Computed values

Task: estimate the r2SCAN+rVV10 result for Na2CeInSe4 [P2/m].
Answer: unit cell volume (8 atoms) 204.6 Å³

Task: estimate the LAK result for Ba2NbSnO6 [P4/mmm, no. 123].
Answer: volume of the unit cell (Z = 1) 146.5 Å³

Task: estimate the rev-vdW-DF2 result for PtReSe2Te2 [Pm, no. 6].
Answer: unit cell volume 138.2 Å³ and number of atoms in the cell 6

Task: estimate the vdW-DF-cx result for Zr6CuBi2 [P-62m, no. 189].
Answer: conventional cell volume 198.4 Å³ and number of formula units Z 1

Task: estimate the r²SCAN result for cubic Dy2Ge2O7.
Answer: unit cell volume 973.3 Å³ and number of atoms in the cell 88

Task: estimate the r²SCAN result for Hf2VCN2 [P-3m1] (remark: doubtful).
Answer: cell volume (Z = 1) 65.33 Å³ and volume per atom 10.89 Å³

Q: What does r2SCAN+rVV10 give for Nb4CoNi5Al2 [Amm2, no. 38]?
A: The cell volume V is 315.5 Å³ and the number of formula units Z is 2.

Task: estimate the r²SCAN result for CaO2 [Immm, no. 71].
Answer: unit cell volume (6 atoms) 76.20 Å³

Q: What does PBE+D3(BJ) give for Sb4SSe2Te3 [Cm, no. 8]?
A: The volume of the conventional unit cell is 566.3 Å³ and the number of atoms in the cell is 20.

Q: What does r²SCAN give for HfAgSi2 [P4/nmm, no. 129]?
A: The unit cell volume (8 atoms) is 133.0 Å³ and the volume per atom is 16.63 Å³.

Task: estimate the AM05 result for TiO2 [Pmmn, no. 59] (remark: doubtful: it relaxed to a cell whose proportions differ from the given one's by over 8%).
Answer: unit cell volume 76.33 Å³ and number of atoms in the cell 6

Q: What does r²SCAN give for Sr4RhPt [C2/c, no. 15]?
A: The volume of the unit cell is 777.1 Å³ and the number of atoms in the cell is 24.

Q: What does PBEsol give for Si5Se6 [C2/m, no. 12]?
A: The cell volume V is 438.2 Å³, the number of atoms in the cell is 22 and the volume per atom is 19.92 Å³.

Q: What does r²SCAN give for BaC2O4 [P-1]?
A: The unit cell volume is 191.1 Å³ and the number of atoms in the cell is 14.

Q: What does HSE06 give for Ra2BiTaO6 [C2]?
A: The cell volume is 660.8 Å³, the number of formula units Z is 4 and the volume per atom is 16.52 Å³.

Q: What does PBEsol give for CoNiH2 [P4/mmm, no. 123]?
A: The volume of the conventional unit cell is 24.70 Å³ and the number of atoms in the cell is 4.